Simulation summary

We ran r²SCAN on Ti6Fe5Ru [Immm] and found that its lightness (L*) is 81, its a* (CIELAB colour) is 0.00, its CIE b* is -2 and its chroma C* is 2.
We ran r²SCAN on MgZn2-type YbRu2 and found that its net magnetic moment μ is 0.36 μ_B/atom.
When Sc6Mn2Sn [Immm] is calculated with r²SCAN, the max. atomic-sphere spin moment ms is 3.21 Bohr magnetons.
We ran r²SCAN on Ba3Cu2Zn2P4 [P-3m1] and found that its phosphorus 3p occupation number per atom is 4.7 and its phosphorus 3p band centre (filled states only, Fermi level at zero) is -2.93 eV.